Simulation summary

orthorhombic MnAl2WO8 (Cmmm)
functional: r2SCAN+U
c-axis electron effective mass: 0.55 m₀
electron mass parallel to the a-axis: 0.88 m₀
me*[010]: 4.0 m₀

orthorhombic Bi2TeO6 (Cmce), Bi 4f core level, reference: bismuth, in space group 166
functional: r2SCAN
core-level-to-VBM binding energy difference: 157.05 eV
binding energy shift ΔEB: 0.05 eV
initial-state contribution to the binding energy shift: -1.25 eV
core-hole screening contribution to the binding energy shift: 1.30 eV